Computed values

monoclinic Pd$_{5}$Au (C2/m), (010) slab, 16.6 Å film by HSE06 (remark: doubtful) -> mean density of states in a window of roughly ±0.2 eV centred on E$_{F}$ 1.263 states/eV per atom
trigonal ScLaPt$_{2}$Al$_{2}$ (P$\bar{3}$m1) by r²SCAN+SOC -> mean density of states in a window of roughly ±0.2 eV centred on E$_{F}$ 0.660 states/eV per atom
hexagonal ordered ScTe$_{0.5}$Se$_{0.5}$ (P$\bar{6}$m2), +3% uniaxial strain along [0001] by WC -> mean density of states in a window of roughly ±0.2 eV centred on E$_{F}$ 0.790 states/eV per atom, mean Fermi speed 2.827 10⁵ m/s
cubic Ni$_{6}$In$_{2}$N (Fm$\bar{3}$m), (111) slab, 17.3 Å film by PBEsol -> mean density of states in a window of roughly ±0.2 eV centred on E$_{F}$ 0.727 states/eV per atom
orthorhombic Nb$_{2}$PtNi$_{3}$ (Pmm2) by OFR2 -> mean density of states in a window of roughly ±0.2 eV centred on E$_{F}$ 0.708 states/eV per atom
MgRuGa (Cmcm) by WC -> mean density of states in a window of roughly ±0.2 eV centred on E$_{F}$ 0.473 states/eV per atom
LaSiAl3 (I4mm), on the lattice of LaGaAl3 by HSE06 -> mean density of states in a window of roughly ±0.2 eV centred on E$_{F}$ 0.311 states/eV per atom
rhombohedral Sc$_{4}$Ir$_{2}$Au (R$\bar{3}$m) by r²SCAN -> mean density of states in a window of roughly ±0.2 eV centred on E$_{F}$ 0.460 states/eV per atom
Pd2Cu (I4/mmm) by r²SCAN -> mean density of states in a window of roughly ±0.2 eV centred on E$_{F}$ 1.082 states/eV per atom, mean Fermi speed 3.351 10⁵ m/s, ħω_p (directional average) 6.317 eV, ħω_p,ab 6.554 eV, unscreened plasma frequency along c 5.814 eV, ρ$_{0λ}$ averaged over transport directions 7.822 10⁻¹⁶ Ω m²
tetragonal SrAgGe$_{3}$ (I4mm) by rSCAN -> mean density of states in a window of roughly ±0.2 eV centred on E$_{F}$ 0.245 states/eV per atom
monoclinic Pt$_{2}$Ni$_{3}$Al$_{5}$ (C2/m), +1.5% biaxial strain in the (001) plane by HSE06 -> mean density of states in a window of roughly ±0.2 eV centred on E$_{F}$ 0.290 states/eV per atom, strain energy 6.005 meV per atom, mean biaxial stress (tension positive) 4.632 GPa
hexagonal MoZn$_{5}$ (P$\bar{6}$2m) by PBEsol -> mean density of states in a window of roughly ±0.2 eV centred on E$_{F}$ 0.487 states/eV per atom, shear modulus (VRH average) 47.36 GPa, E$_{VRH}$ 126.0 GPa, elastic stiffness constant C$_{11}$ 163.8 GPa, elastic stiffness constant C$_{12}$ 109.3 GPa, elastic stiffness constant C$_{13}$ 85.50 GPa
Pb2CdZnSe4 (Pmmm) by revTPSS -> mean density of states in a window of roughly ±0.2 eV centred on E$_{F}$ 0.185 states/eV per atom
1T-PdSe2 (P-3m1), +2.4% uniaxial strain along [0001] by LDA -> mean density of states in a window of roughly ±0.2 eV centred on E$_{F}$ 0.407 states/eV per atom, mean Fermi speed 5.776 10⁵ m/s, strain energy 2.082 meV per atom, uniaxial normal stress (compression negative) 1.481 GPa
orthorhombic U$_{2}$CoPtGe (Pmc2$_{1}$) by LDA -> mean density of states in a window of roughly ±0.2 eV centred on E$_{F}$ 1.692 states/eV per atom, largest local magnetic moment (spin contribution) 0.002 Bohr magnetons
NbW (Cmmm), (010) surface, 9.1 Å film by HSE06 -> mean density of states in a window of roughly ±0.2 eV centred on E$_{F}$ 0.605 states/eV per atom